DFT results

r2SCAN predicts that tetragonal Co₄LaGe₆ (space group I-42m) has an interband ε2 (3 eV) of 20 and an interband ε2 (5 eV) of 12. r2SCAN gives Pt2RhIn (space group P4/mmm) an interband ε2 (3 eV) of 14 and an interband ε2 (5 eV) of 5.9. r2SCAN gives orthorhombic Pt₂WGe₃ (space group Pmc2₁) an interband ε2 (0.5 eV) of 20, an interband ε2 (0.75 eV) of 13, an interband ε2 (1 eV) of 12, an interband ε2 (1.25 eV) of 16, an interband ε2 (1.5 eV) of 21 and an interband ε2 (2 eV) of 21. r2SCAN predicts that orthorhombic AuRhTi (space group Imm2) has an interband ε2 (3 eV) of 26 and an interband ε2 (5 eV) of 10. r2SCAN predicts that Hf5MnZn4 (space group P4/mmm) has an interband ε2 (0.5 eV) of 39, an interband ε2 (0.75 eV) of 28, an interband ε2 (1 eV) of 28, an interband ε2 (1.25 eV) of 21, an interband ε2 (1.5 eV) of 22 and an interband ε2 (2 eV) of 26. r2SCAN predicts that YAgAuZn (space group F-43m) has an interband ε2 (0.5 eV) of 78, an interband ε2 (0.75 eV) of 54, an interband ε2 (1 eV) of 32, an interband ε2 (1.25 eV) of 20, an interband ε2 (1.5 eV) of 14 and an interband ε2 (2 eV) of 6.4. r2SCAN gives tetragonal Zn₂Pd₄MgGe (space group P4/mmm) an interband ε2 (3 eV) of 7.5 and an interband ε2 (5 eV) of 7.2. r2SCAN gives tetragonal AlIn₃Zn₄Ba₂ (space group P-4m2) an interband ε2 (3 eV) of 13 and an interband ε2 (5 eV) of 4.6. r2SCAN gives Ca2NiPtSn4 (space group Amm2) an interband ε2 (3 eV) of 14 and an interband ε2 (5 eV) of 7.4. r2SCAN predicts that tetragonal Ru₃V₂ (space group I4/mmm) has an interband ε2 (0.5 eV) of 63, an interband ε2 (0.75 eV) of 82, an interband ε2 (1 eV) of 77, an interband ε2 (1.25 eV) of 54, an interband ε2 (1.5 eV) of 47 and an interband ε2 (2 eV) of 52. r2SCAN predicts that tetragonal AlIrRhTa (space group I-4m2) has an interband ε2 (3 eV) of 25 and an interband ε2 (5 eV) of 15. r2SCAN predicts that hexagonal GaRuU (space group P-62m) has an interband ε2 (0.5 eV) of 90, an interband ε2 (0.75 eV) of 61, an interband ε2 (1 eV) of 45, an interband ε2 (1.25 eV) of 37, an interband ε2 (1.5 eV) of 31 and an interband ε2 (2 eV) of 27. r2SCAN predicts that orthorhombic GaPtV₄ (space group Cmc2₁) has an interband ε2 (0.5 eV) of 99, an interband ε2 (0.75 eV) of 67, an interband ε2 (1 eV) of 59, an interband ε2 (1.25 eV) of 42, an interband ε2 (1.5 eV) of 34 and an interband ε2 (2 eV) of 31. r2SCAN+rVV10 gives La4YP5 (space group I4/m) an interband ε2 (3 eV) of 8.0 and an interband ε2 (5 eV) of 7.7. r2SCAN gives orthorhombic Ga₅AuCa₂ (space group Cmcm) an interband ε2 (0.5 eV) of 50, an interband ε2 (0.75 eV) of 53, an interband ε2 (1 eV) of 53, an interband ε2 (1.25 eV) of 34, an interband ε2 (1.5 eV) of 32 and an interband ε2 (2 eV) of 26. r2SCAN gives monoclinic Sn₂GaAu₆ (space group C2/m) an interband ε2 (0.5 eV) of 80, an interband ε2 (0.75 eV) of 60, an interband ε2 (1 eV) of 44, an interband ε2 (1.25 eV) of 38, an interband ε2 (1.5 eV) of 31 and an interband ε2 (2 eV) of 20.